Computed values

Compound	Space group	Functional	Result
orthorhombic MgPtSi	Pnma, No. 62	DFT-r2SCAN	volume of the unit cell (Z = 4) 191.9 Å³
hexagonal MnIrAl	P6_3/mmc, No. 194	DFT-r2SCAN	volume of the unit cell 85.44 Å³; number of atoms in the cell 6; volume per atom 14.24 Å³
rhombohedral Ag2Ba9As2S7	R3m, No. 160	DFT-PBE	volume of the unit cell (hexagonal axes, Z = 3) 1909 Å³
tetragonal Nb3Te2	I4/mmm, No. 139	rVV10	volume of the unit cell 233.6 Å³; number of formula units Z 2
tetragonal Sc4AsSe3	I4/mmm, No. 139	r²SCAN+D3(BJ)+SOC	volume of the unit cell 320.5 Å³; number of formula units Z 2
monoclinic Nb9Fe2Ru	C2/m, No. 12	DFT-r2SCAN	volume of the unit cell 389.2 Å³; number of atoms in the cell 24
cubic silicon nitride	-	OFR2	volume of the unit cell (56 atoms) 467.8 Å³; volume per atom 8.353 Å³
KNaNb2O6	Amm2	DFT-HSE06	volume of the unit cell 252.4 Å³; number of atoms in the cell 20; volume per atom 12.62 Å³
LaPd2Cd3	P6/mmm	DFT-r2SCAN	volume of the unit cell 129.2 Å³; number of atoms in the cell 6
Au4N3Cl3	C2	DFT-PBEsol	volume of the unit cell (20 atoms) 373.8 Å³
orthorhombic KBaNbO4	Pna2_1, No. 33	DFT-r2SCAN	volume of the unit cell 526.7 Å³; number of atoms in the cell 28
tetragonal La2Ni4Ge3As	P4mm, No. 99	DFT-r2SCAN	volume of the unit cell 172.9 Å³; number of formula units Z 1
orthorhombic Zr3WN6	Cmc2_1, No. 36	DFT-r2SCAN	volume of the unit cell (40 atoms) 500.0 Å³
hexagonal GaBNAs	P-6m2, No. 187	r²SCAN+D3(BJ)	volume of the unit cell 70.02 Å³; number of atoms in the cell 4
ZrTa3Sn2	Fmm2	SevenNet-0 (machine-learned potential)	volume of the unit cell 498.6 Å³; number of atoms in the cell 24
Ru3ZnSi2	P4/mmm	PET-MAD-S 1.6 (machine-learned potential)	volume of the unit cell 75.94 Å³; number of atoms in the cell 6
orthorhombic tantalum nitride	Amm2, No. 38	DFT-r2SCAN	volume of the unit cell (32 atoms) 352.3 Å³
hexagonal Zr6CdPb	P-6m2, No. 187	DFT-r2SCAN	volume of the unit cell 180.6 Å³; number of formula units Z 1; volume per atom 22.57 Å³
ZrCuSiAs	P4/nmm	DFT-r2SCAN	volume of the unit cell 129.5 Å³; number of formula units Z 2
Rb2CdGeTe4	I-42m	BEEF-vdW	volume of the unit cell 614.8 Å³; number of atoms in the cell 16
hexagonal Ti2WRuN4	P-6m2, No. 187	r²SCAN-L	volume of the unit cell 80.56 Å³; number of formula units Z 1; volume per atom 10.07 Å³
tetragonal Yb4H4Br3Cl	I4mm, No. 107	DFT-HSE06	volume of the unit cell (Z = 2) 503.4 Å³
hexagonal Mg4IrAgSn2	P-6m2, No. 187	DFT-r2SCAN	volume of the unit cell (Z = 1) 161.2 Å³
α-NaFeO2-type KBiSe2	-	DFT-r2SCAN	volume of the unit cell (hexagonal axes, 12 atoms) 367.1 Å³; volume per atom 30.59 Å³